Crystal & Space group & Theory & Result \\
\hline
ScHfCu$_{2}$Sn$_{2}$ & No. 156 & DFT-r2SCAN & density of states at the Fermi level 0.37 per eV per atom \\
NiNb$_{8}$PTe$_{8}$ & No. 12 & r2SCAN+rVV10 & volume 23.7 Å³ per atom \\